| crystal | space group | case | method | remark | result |
|---|---|---|---|---|---|
| Cd$_4$Te$_2$SeS | I-42m, #121 | point defect $\mathrm{In_{Cd}}$ | r²SCAN+rVV10 with HSE06 band edges | - | transition level above valence band (+1/0) 1.36 eV; transition level below conduction band (+1/0) 0.01 eV |
| YP5O14 | C2/c | interstitial H | r²SCAN with HSE06 band edges | - | transition level above valence band (+1/-1) 3.89 eV; transition level below conduction band (+1/-1) 3.61 eV |
| dicalcium plumbide | Pnma, #62 | point defect $\mathrm{B_{Pb}}$ | r²SCAN with HSE06 band edges | - | transition level above valence band (0/-1) 0.01 eV; transition level below conduction band (0/-1) 0.36 eV |
| δ′-SrSiO3 | P21/c | interstitial O | DD-RSH-CAM | further charges may be stable | transition level above valence band (0/-1) 4.47 eV; transition level below conduction band (0/-1) 4.29 eV; transition level above valence band (-1/-2) 4.86 eV; transition level below conduction band (-1/-2) 3.90 eV |
| β-gallium sesquioxide | C2/m, #12 | $\mathrm{C_{O}}$-$\mathrm{V_{O}}$ | r2SCAN meta-GGA | - | transition level above valence band (+2/0) 1.87 eV; transition level above valence band (0/-2) 2.80 eV |
| Al$_4$CdSb$_4$S | R3m, #160 | point defect $\mathrm{O_{Sb}}$, site at 0 0 0.95, multiplicity 3, Wyckoff letter a | r²SCAN+rVV10 with HSE06 band edges | - | transition level above valence band (+1/-1) 0.53 eV; transition level below conduction band (+1/-1) 0.82 eV |
| SnAlSbO$_6$ | P-31c, #163 | point defect $\mathrm{V_{Sb}}$ | r²SCAN with HSE06 band edges | further charges may be stable | transition level above valence band (0/-1) 1.96 eV; transition level below conduction band (0/-1) 1.60 eV; transition level above valence band (-1/-2) 2.58 eV; transition level below conduction band (-1/-2) 0.98 eV; transition level above valence band (-2/-3) 3.32 eV; transition level below conduction band (-2/-3) 0.24 eV |
| tetragonal lithium metaborate | - | point defect $\mathrm{Mn_{Li}}$ | HSE06 hybrid DFT | - | transition level above valence band (-2/-3) 8.27 eV; transition level below conduction band (-2/-3) 0.94 eV; transition level above valence band (-3/-4) 9.20 eV; transition level below conduction band (-3/-4) 0.01 eV |